Computed values

GaAs, zinc at the gallium position (Zn_Ga) by r2SCAN with HSE06 band edges => (0/-) thermodynamic transition level above the valence band edge 0.03 eV, (0/-) thermodynamic transition level below the conduction band edge 1.32 eV [experimental value: GaAs (F-43m): defect level above the valence band = 30.7 meV (for Zn, acceptor on Ga site); GaAs (zincblende, F-43m): defect level above the valence band = 0.031 eV (for Zn, acceptor, Ga site)]
La(CN2)Cl (space group P21/m), Si on N's site, site 2e at 0.57 0.25 0.84 by HSE06 hybrid DFT => (0/-) thermodynamic transition level above the valence band edge 2.65 eV, (0/-) thermodynamic transition level below the conduction band edge 2.01 eV
ThNI (space group P4/nmm), manganese at the thorium position (Mn_Th) by DD-RSH-CAM => (2+/+) thermodynamic transition level above the valence band edge 0.14 eV, (2+/+) thermodynamic transition level below the conduction band edge 4.15 eV, (+/0) thermodynamic transition level above the valence band edge 0.37 eV, (+/0) thermodynamic transition level below the conduction band edge 3.93 eV, (0/-) thermodynamic transition level above the valence band edge 0.48 eV, (0/-) thermodynamic transition level below the conduction band edge 3.81 eV
WY6O12 (space group R-3), magnesium at the yttrium position (Mg_Y) by r2SCAN with HSE06 band edges (remark: further charges may be stable) => (+/-) thermodynamic transition level above the valence band edge 1.16 eV, (+/-) thermodynamic transition level below the conduction band edge 3.38 eV
SrVO2(SeO3)F (space group Pbca), interstitial F by HSE06 hybrid DFT => (+/0) thermodynamic transition level above the valence band edge 1.98 eV, (+/0) thermodynamic transition level below the conduction band edge 2.51 eV, (0/-) thermodynamic transition level above the valence band edge 3.28 eV, (0/-) thermodynamic transition level below the conduction band edge 1.20 eV
rhombohedral LaAlO3 (space group R-3c), vacancy of Al next to a vacancy of O by r2SCAN meta-GGA (remark: the host may rearrange around v_Al–v_O(+3); the host may rearrange around v_Al–v_O(+2); a level of v_Al–v_O may be missing) => (3+/2+) thermodynamic transition level above the valence band edge -0.11 eV
Hf3O3N2 (space group Cmcm), oxygen vacancy (V_O), site 8f at 0 0.04 0.12 by DD-RSH-CAM (remark: further charges may be stable) => (-/2-) thermodynamic transition level above the valence band edge 5.13 eV, (-/2-) thermodynamic transition level below the conduction band edge 0.28 eV
ZnCN2 (space group I-42d), nitrogen vacancy (V_N) by DD-RSH-CAM (remark: further charges may be stable) => (+/-) thermodynamic transition level above the valence band edge 4.35 eV, (+/-) thermodynamic transition level below the conduction band edge 1.95 eV, (-/2-) thermodynamic transition level above the valence band edge 6.14 eV, (-/2-) thermodynamic transition level below the conduction band edge 0.16 eV
beta-Ga2O3, hafnium at the gallium position neighboring carbon at the oxygen position (Hf_Ga–C_O) by r2SCAN meta-GGA => (+/-) thermodynamic transition level above the valence band edge 2.33 eV
Mg2ZnSe2S (space group Cmc21), Mg vacancy by r2SCAN with HSE06 band edges => (-/2-) thermodynamic transition level above the valence band edge 1.94 eV, (-/2-) thermodynamic transition level below the conduction band edge 1.60 eV
AgLa3O6 (space group P2/m), native oxygen interstitial (O_i) by r2SCAN with HSE06 band edges => (2+/+) thermodynamic transition level above the valence band edge 0.80 eV, (2+/+) thermodynamic transition level below the conduction band edge 1.66 eV, (+/0) thermodynamic transition level above the valence band edge 1.05 eV, (+/0) thermodynamic transition level below the conduction band edge 1.42 eV, (0/-) thermodynamic transition level above the valence band edge 1.59 eV, (0/-) thermodynamic transition level below the conduction band edge 0.87 eV
Rb2S2 (space group P-62m), bromine at the sulfur position (Br_S), site 4h at 1/3 2/3 0.18 by r2SCAN+rVV10 with HSE06 band edges => (0/-) thermodynamic transition level above the valence band edge 1.16 eV, (0/-) thermodynamic transition level below the conduction band edge 1.51 eV